Computed values

r²SCAN+rVV10 gives Au1 Fe1 Sb6 [#12] a formation enthalpy of 0.02 eV per atom. r²SCAN predicts that Ba1 Cu2 Si1 [#166] has a formation enthalpy of -0.30 eV per atom. GGA-PBEsol predicts that half-Heusler HfPdSn has a formation enthalpy of -0.75 eV per atom. GGA-PBEsol predicts that Cs2AgBiCl6 double perovskite [Fm-3m] has a formation enthalpy of -1.40 eV per atom. r²SCAN+rVV10 predicts that Cl8 Ga2 Na1 Rb1 [#148] has a formation enthalpy of -1.75 eV per atom. PET-OMat-S (machine-learned potential) predicts that Cd1 Pd5 [#123] has a formation enthalpy of -0.13 eV per atom. r²SCAN predicts that O12 Sn1 V4 [#15] has a formation enthalpy of -2.33 eV per atom. r²SCAN+rVV10 gives Cs2 Sn1 Te4 [#62] a formation enthalpy of -0.78 eV per atom. HSE predicts that In1 Li1 Ni1 Zr1 [#93] (remark: doubtful: it includes the strain energy of another functional's geometry) has a formation enthalpy of -0.20 eV per atom. r²SCAN+rVV10 gives Ca1 Sb1 Y1 [#139] a formation enthalpy of -0.96 eV per atom. r²SCAN predicts that TaZn2 [Fd-3m] has a formation enthalpy of -0.16 eV per atom. r²SCAN gives ZrZn16 [Cmcm] a formation enthalpy of -0.09 eV per atom. r²SCAN gives CaMgAg2Al2 [P-3m1] a formation enthalpy of -0.23 eV per atom. r²SCAN predicts that Hf2 In1 Ru3 [#123] has a formation enthalpy of -0.64 eV per atom. r²SCAN predicts that Hf1 La2 Pt2 Sc1 [#72] has a formation enthalpy of -0.96 eV per atom. PBEsol+D4 gives Al1 B4 N5 [#160] a formation enthalpy of -1.19 eV per atom. optPBE-vdW gives Pt2 Ru1 Sc3 [#123] (remark: doubtful: it includes the strain energy of another functional's geometry) a formation enthalpy of -1.09 eV per atom. GGA-PBEsol predicts that N5 Ta3 Ti2 [#187] has a formation enthalpy of -1.44 eV per atom. r²SCAN+rVV10 gives C12H7BrCl2O3S [#2] a formation enthalpy of -0.19 eV per atom. r²SCAN+rVV10 predicts that Cs1 Rb3 S3 Te3 [#1] has a formation enthalpy of -0.96 eV per atom. DFT-LDA gives Ba3 Ca1 Fe2 O9 [#164] (remark: doubtful: it includes the strain energy of another functional's geometry) a formation enthalpy of -2.53 eV per atom. r²SCAN+rVV10 gives Cl6 Ga1 Pa1 Rb1 [#163] a formation enthalpy of -1.95 eV per atom. DFT-LDA gives Y3Pd2Hg4 [C2/m] (remark: doubtful: it includes the strain energy of another functional's geometry) a formation enthalpy of -0.91 eV per atom. r²SCAN+rVV10 gives Br4 Cs2 Cu1 I2 [#139] a formation enthalpy of -1.05 eV per atom.